DFT results

When TiTaCAs (P63mc) is calculated with r2SCAN meta-GGA, the plasma energy is 2.70 eV, the rms electron group velocity at EF is 4.42 ×10⁵ m/s, the product of resistivity and mean free path is 34.9 ×10⁻¹⁶ Ω m², the lowest Drude plasma frequency is 2.62 eV, the ωp,max is 2.85 eV and the electrical resistivity times electron mean free path (ρ·λ) for transport along the best axis is 34.7 ×10⁻¹⁶ Ω m².

We ran r2SCAN meta-GGA on Hf₂GeN (P6₃/mmc) and found that its plasma energy is 6.06 eV, its rms electron group velocity at EF is 8.01 ×10⁵ m/s, its product of resistivity and mean free path is 11.0 ×10⁻¹⁶ Ω m², its lowest Drude plasma frequency is 3.85 eV, its ωp,max is 6.90 eV and its electrical resistivity times electron mean free path (ρ·λ) for transport along the best axis is 8.57 ×10⁻¹⁶ Ω m².

When AuAl₇ (Fm-3m) is calculated with r2SCAN meta-GGA, the plasma energy is 7.01 eV, the rms electron group velocity at EF is 9.78 ×10⁵ m/s and the product of resistivity and mean free path is 10.5 ×10⁻¹⁶ Ω m².

When Y₃Ag₄Si₄ (Immm) is calculated with r2SCAN meta-GGA, the plasma energy is 2.96 eV, the rms electron group velocity at EF is 5.53 ×10⁵ m/s, the product of resistivity and mean free path is 33.8 ×10⁻¹⁶ Ω m², the lowest Drude plasma frequency is 2.09 eV, the ωp,max is 3.77 eV and the electrical resistivity times electron mean free path (ρ·λ) for transport along the best axis is 23.6 ×10⁻¹⁶ Ω m².

When Nb2Se3S (P3m1) is calculated with r2SCAN+rVV10, the plasma energy is 1.58 eV, the rms electron group velocity at EF is 2.22 ×10⁵ m/s, the product of resistivity and mean free path is 53.8 ×10⁻¹⁶ Ω m², the lowest Drude plasma frequency is 1.26 eV, the ωp,max is 1.72 eV and the electrical resistivity times electron mean free path (ρ·λ) for transport along the best axis is 46.1 ×10⁻¹⁶ Ω m².

When Zr₆OS (R-3) is calculated with r2SCAN meta-GGA, the plasma energy is 2.19 eV, the rms electron group velocity at EF is 2.89 ×10⁵ m/s, the product of resistivity and mean free path is 31.2 ×10⁻¹⁶ Ω m², the lowest Drude plasma frequency is 2.10 eV, the ωp,max is 2.36 eV and the electrical resistivity times electron mean free path (ρ·λ) for transport along the best axis is 24.8 ×10⁻¹⁶ Ω m².

When Ti₃Zn₂Al (P4/mmm) is calculated with r2SCAN meta-GGA, the plasma energy is 2.58 eV, the rms electron group velocity at EF is 3.13 ×10⁵ m/s, the product of resistivity and mean free path is 26.0 ×10⁻¹⁶ Ω m², the lowest Drude plasma frequency is 2.57 eV, the ωp,max is 2.58 eV and the electrical resistivity times electron mean free path (ρ·λ) for transport along the best axis is 25.5 ×10⁻¹⁶ Ω m².

When MnCo₂Al₄ (R-3m) is calculated with r2SCAN meta-GGA, the plasma energy is 4.13 eV, the rms electron group velocity at EF is 5.17 ×10⁵ m/s, the product of resistivity and mean free path is 15.5 ×10⁻¹⁶ Ω m², the lowest Drude plasma frequency is 1.30 eV, the ωp,max is 4.98 eV and the electrical resistivity times electron mean free path (ρ·λ) for transport along the best axis is 10.8 ×10⁻¹⁶ Ω m².

When CaPt₄Zn₄ (P4₂/nmc) is calculated with r2SCAN meta-GGA, the plasma energy is 4.13 eV, the rms electron group velocity at EF is 5.69 ×10⁵ m/s, the product of resistivity and mean free path is 17.5 ×10⁻¹⁶ Ω m², the lowest Drude plasma frequency is 3.44 eV, the ωp,max is 5.24 eV and the electrical resistivity times electron mean free path (ρ·λ) for transport along the best axis is 11.5 ×10⁻¹⁶ Ω m².

We ran r2SCAN meta-GGA on LaPdAg₄ (F-43m) and found that its plasma energy is 4.15 eV, its rms electron group velocity at EF is 4.32 ×10⁵ m/s and its product of resistivity and mean free path is 14.6 ×10⁻¹⁶ Ω m².

When Sc2AgSe (Cmcm) is calculated with r2SCAN meta-GGA, the plasma energy is 3.18 eV, the rms electron group velocity at EF is 3.94 ×10⁵ m/s, the product of resistivity and mean free path is 19.8 ×10⁻¹⁶ Ω m², the lowest Drude plasma frequency is 1.88 eV, the ωp,max is 3.87 eV and the electrical resistivity times electron mean free path (ρ·λ) for transport along the best axis is 13.8 ×10⁻¹⁶ Ω m².

When Zr₂MnZn₆ (P-3m1) is calculated with r2SCAN meta-GGA, the plasma energy is 2.55 eV, the rms electron group velocity at EF is 2.84 ×10⁵ m/s, the product of resistivity and mean free path is 23.5 ×10⁻¹⁶ Ω m², the lowest Drude plasma frequency is 2.10 eV, the ωp,max is 2.75 eV and the electrical resistivity times electron mean free path (ρ·λ) for transport along the best axis is 20.8 ×10⁻¹⁶ Ω m².